Simulation summary

compound & space group & system & method & theoretical excitation energy of the lowest bright exciton (using the G0W0 quasiparticle gap) [eV] \\
\hline
LiCa$_2$NS & P4/mmm, #123 & gap: G0W0 & the Bethe-Salpeter equation (on r2SCAN's bands, from G0W0's gap) & 2.45 \\
Li$_2$GeSiO$_5$ & Cm, #8 & gap: G0W0 & the Bethe-Salpeter equation (on r2SCAN's bands, from G0W0's gap) & 5.91 \\
Cs$_2$SiB$_4$O$_9$ & C2, #5 & gap: G0W0 & the Bethe-Salpeter equation (on r2SCAN's bands, from G0W0's gap) & 7.78 \\
thorium dioxide & P-3m1, #164 & gap: G0W0 & the Bethe-Salpeter equation (on r2SCAN's bands, from G0W0's gap) & 5.73 \\
S$_3$O$_8$ & P1, #1 & gap: G0W0 & the Bethe-Salpeter equation (on r2SCAN's bands, from G0W0's gap) & 5.50 \\
Cs$_2$Ge$_3$O$_7$ & P-42$_1$m, #113 & gap: G0W0 & the Bethe-Salpeter equation (on r2SCAN's bands, from G0W0's gap) & 4.89 \\